{"formula": "Au0.762Pt0.238Al2", "sg": "Fm-3m, No. 225", "case": "random mixed crystal", "xc": "DFT-r2SCAN", "mean Au–Al NN distance [Å]": 2.61, "mean Pt–Al NN distance [Å]": 2.55}
{"formula": "BaSrCa3Te5", "sg": "Cm", "xc": "DFT-PBEsol", "remark": "doubtful", "electron effective mass m* [m_e]": 0.35}
{"formula": "C13H18N2O7", "sg": "P1", "xc": "r2SCAN+rVV10", "electron m* at 2° relative to the a axis [m_e]": 22}
{"formula": "Y4CuSe2S", "sg": "P2/m, No. 10", "xc": "DFT-r2SCAN", "CIELAB lightness": 64, "a* value": 4, "CIELAB yellow-blue coordinate b*": 13, "chroma in the CIE L*a*b* colour space": 13}
{"formula": "AgIn2Br7", "sg": "R-3m, No. 166", "xc": "vdW-DF-cx", "computed E_gap [eV]": 0.00}
{"formula": "CsBF4 (cesium fluoborate)", "sg": "Pnma, No. 62", "case": "oxygen incorporated on the fluorine sublattice, Wyckoff position 4c at (0.12, 0.25, 0.56), growth conditions giving the defect its lowest formation energy", "xc": "r2SCAN with HSE06 band edges", "formation energy at the VBM for charge state 0 [eV]": 1.84, "formation energy at the VBM for charge state -1 [eV]": 7.10}
{"formula": "Cs2Li2SnBr6", "sg": "C2/m, No. 12", "xc": "r2SCAN+rVV10", "⟨q_Bader⟩(Cs) [e]": 0.86, "⟨q_Bader⟩(Li) [e]": 0.89, "⟨q_Bader⟩(Sn) [e]": 1.22, "⟨q_Bader⟩(Br) [e]": -0.79}
{"formula": "Cr3Ge", "sg": "P63/mmc", "xc": "PBEsol+SOC", "near-Fermi-level density of states (DOS, window half-width ≈ 0.2 eV) [states/eV per atom]": 0.975}
{"formula": "LaScSn", "sg": "I4/mmm, No. 139", "xc": "DFT-r2SCAN", "partial DOS of La 5d states at E_F per eV and La atom": 0.48, "partial DOS of La 4f states at E_F per eV and La atom": 0.041, "partial DOS of Sc 3d states at E_F per eV and Sc atom": 0.89, "partial DOS of Sn 5s states at E_F per eV and Sn atom": 0.005, "partial DOS of Sn 5p states at E_F per eV and Sn atom": 0.089}
{"formula": "Ba6ZnIn2", "sg": "P42/mnm", "xc": "DFT-r2SCAN", "total magnetic moment per atom [μB per atom]": 0.03}
{"formula": "Cd3Se2S", "sg": "Cc", "case": "Se on S's site, in the growth that favours it most", "xc": "r2SCAN+rVV10 with HSE06 band edges", "formation energy with the Fermi level at midgap [eV]": -0.02}
{"formula": "CsPuBr2Cl6", "sg": "P-1, No. 2", "xc": "r2SCAN+U", "principal EFG component V_zz at the Cs site [×10²¹ V/m²]": 2.97, "Cs-site field-gradient asymmetry parameter": 0.87, "size of the Cs NMR quadrupolar coupling C_Q [MHz]": 0.246, "Cs NQR frequency ν_NQR (highest line) [MHz]": 0.048, "principal EFG component V_zz at the Br site [×10²¹ V/m²]": 104, "Br-site field-gradient asymmetry parameter": 0.09}